Calculated properties

Na₂BiPuO₆ (sodium bismuth plutonium oxide) (space group R3, no. 146) by DFT-r2SCAN => sizes of spin moments (with spin-orbit coupling, Pu) 1.15 μB
CaNiSi₂O₆ (space group C2/c, no. 15), 300 K by r2SCAN+U => frequency below which heat is carried in 100 nm grains (50%) 120 cm-1, frequency below which heat is carried in 100 nm grains (90%) 315 cm-1
Ca₄TbO(BO₃)₃ (space group Cm, no. 8) by DFT-r2SCAN => electronic permittivity 3.03, ionic permittivity 7.21, refractive index 1.74, birefringence 0.036, reflectance below the gap 0.073, electronic polarisability 21.5 Å³ per formula unit
Pb₂MgReO₆ (lead magnesium rhenium oxide) (space group Fm-3m, no. 225) by DFT-r2SCAN => field gradient Vzz (Pb) 0.00 ×10²¹ V/m², field gradient Vzz (Mg) 0.00 ×10²¹ V/m², field gradient Vzz (Re) 0.00 ×10²¹ V/m², field gradient Vzz (O) 0.89 ×10²¹ V/m², field gradient's asymmetry (O) 0.00, quadrupole coupling size (O) 0.548 MHz